{"formula": "BaSb3", "sg": "P21/c", "xc": "HSE06", "conventional cell volume [Å³]": 589.2, "number of formula units Z": 4}
{"formula": "C4H8Br4STe", "sg": "P-1", "xc": "r2SCAN+rVV10", "unit cell volume (36 atoms) [Å³]": 576.4}
{"formula": "AuZnGa", "sg": "F-43m", "xc": "r²SCAN", "unit cell volume [Å³]": 220.2, "number of atoms in the cell": 12}
{"formula": "Sr2RhN", "sg": "P4/mmm", "xc": "r2SCAN+rVV10", "volume of the unit cell (4 atoms) [Å³]": 107.2}
{"formula": "HgZnGeS4", "sg": "I-4", "xc": "PBEsol", "unit-cell volume [Å³]": 315.8, "number of formula units Z": 2, "volume per atom [Å³]": 22.56}
{"formula": "Sr2BiFeO6", "sg": "Fm-3m", "xc": "AM05", "remark": "not the ground state; doubtful", "unit cell volume (Z = 4) [Å³]": 536.6}
{"formula": "Sn2GeAs4", "sg": "Pc", "xc": "r2SCAN+rVV10", "cell volume (14 atoms) [Å³]": 364.3}
{"formula": "Ba2YSb3Te8", "sg": "P21/m", "xc": "r2SCAN+rVV10", "unit cell volume [Å³]": 993.2, "number of atoms in the cell": 28}